Calculated properties

At the r²SCAN+D3(BJ)-ATM level, Mg5 Pd1 (P-62m) shows a volume of the conventional unit cell of 114.6 Å³ and a number of formula units Z of 1.

At the DFT-PBEsol level, ordered AlP0.5As0.25Sb0.25 (Amm2) shows a volume of the conventional unit cell of 369.5 Å³ and a number of atoms in the cell of 16.

At the optB86b-vdW level, C1 Hf1 N1 Zr1 (P4mm) shows a volume of the conventional unit cell (Z = 2) of 97.90 Å³.

According to PET-OMat-S (machine-learned potential), ordered Ba0.125Sr0.875Pb2 (Pm) has a volume of the conventional unit cell of 836.9 Å³ and a number of atoms in the cell of 24.

According to DFT-r2SCAN, Al4 Pt2 Rh1 (R-3m) has a volume of the conventional unit cell (hexagonal axes) of 316.7 Å³ and a number of formula units Z of 3.

At the DFT-r2SCAN level, Ag1 Lu1 S2 (P-3m1) shows a volume of the conventional unit cell of 82.68 Å³ and a number of formula units Z of 1.

According to PET-OMat-S (machine-learned potential), Mg2Sn2S3Se (R-3m) has a volume of the conventional unit cell (hexagonal axes, 24 atoms) of 528.8 Å³ and a volume per atom of 22.03 Å³.

At the revPBE level, S1 Se1 Te2 Zn4 (P3m1) shows a volume of the conventional unit cell of 211.1 Å³ and a number of formula units Z of 1.

At the DFT-PBE level, Hf1 Mo5 N6 (C2/m) shows a volume of the conventional unit cell (Z = 2) of 251.0 Å³.

According to DFT-PBEsol, Ga1 P1 Rh5 (P4/mmm) has a volume of the conventional unit cell of 96.20 Å³ and a number of atoms in the cell of 7.

At the PET-OMat-S (machine-learned potential) level, Cu2 Nb1 Ti3 (P4/mmm) shows a volume of the conventional unit cell of 93.58 Å³, a number of formula units Z of 1 and a volume per atom of 15.60 Å³.

At the DFT-HSE06 level, Al2 Hf1 O6 Pb1 (Amm2) shows a volume of the conventional unit cell of 222.7 Å³ and a number of formula units Z of 2.

At the DFT-r2SCAN level, TaNb2Ru5 (Pbam) shows a volume of the conventional unit cell (Z = 2) of 243.9 Å³.

According to r²SCANh, Al7 Ga16 In8 O48 Y1 (C2) has a volume of the conventional unit cell of 1782 Å³ and a number of atoms in the cell of 160.

According to DFT-r2SCAN, Fe1 Ga1 Ir1 Ti1 (F-43m) has a volume of the conventional unit cell of 211.3 Å³ and a number of atoms in the cell of 16.

At the DFT-r2SCAN level, InTiN2 (R-3m) shows a volume of the conventional unit cell (hexagonal axes, Z = 3) of 134.9 Å³.

At the DFT-PBE level, Ag1 La1 Sb2 (P4/nmm) shows a volume of the conventional unit cell of 214.8 Å³ and a number of atoms in the cell of 8.

According to DFT-PBE, pyrite-type nickel disulphide has a volume of the conventional unit cell of 177.4 Å³ and a number of atoms in the cell of 12.

At the DFT-r2SCAN level, C1 Ge1 Si6 Sn4 (P1) shows a volume of the conventional unit cell (12 atoms) of 269.8 Å³.

At the r²SCAN+rVV10 level, B2 Ga3 Mo2 (Cmmm) shows a volume of the conventional unit cell (14 atoms) of 190.1 Å³ and a volume per atom of 13.58 Å³.

According to r²SCAN+D3(BJ)-ATM, H2 Pd1 Zr2 (I4/mmm) has a volume of the conventional unit cell of 127.9 Å³, a number of atoms in the cell of 10 and a volume per atom of 12.79 Å³.

According to r²SCAN+rVV10, W2Au3P5 (Pmn21) has a volume of the conventional unit cell of 357.2 Å³ and a number of atoms in the cell of 20.

At the DFT-PBEsol level, Nb2MnPt9 (P4/mmm) shows a volume of the conventional unit cell (12 atoms) of 182.3 Å³.

According to SevenNet-l3i5 (machine-learned potential), Cu1 Pd5 Sn6 (P-3m1) has a volume of the conventional unit cell (Z = 1) of 245.4 Å³ and a volume per atom of 20.45 Å³.

At the EAM (force field) level, Ni1 Ta2 W1 (P4/mmm) shows a volume of the conventional unit cell of 61.99 Å³ and a number of atoms in the cell of 4.

At the r²SCAN+rVV10 level, C8H12Br2N5ORe (P-1) shows a volume of the conventional unit cell (58 atoms) of 700.1 Å³.

According to PET-MAD-S 1.6+D3(BJ) (machine-learned potential), Ge1 N8 Si4 Zr1 (F-43m) has a volume of the conventional unit cell (56 atoms) of 520.8 Å³.

At the r²SCAN+rVV10 level, Ga3 P1 Sb2 (Cc) shows a volume of the conventional unit cell of 607.2 Å³ and a number of atoms in the cell of 24.

According to AM05, PbMgSnTe3 (Imm2) has a volume of the conventional unit cell of 371.5 Å³ and a number of atoms in the cell of 12.

At the DFT-r2SCAN level, beta-HgS (F-43m) shows a volume of the conventional unit cell (Z = 4) of 210.7 Å³ and a volume per atom of 26.34 Å³.

According to MACE-MPA-0 (machine-learned potential), Y2 Zn17 (R-3m) has a volume of the conventional unit cell (hexagonal axes, 57 atoms) of 911.2 Å³.

At the DFT-PBE level, Ba3 S4 Te3 Zr2 (I4mm) shows a volume of the conventional unit cell of 776.4 Å³ and a number of formula units Z of 2.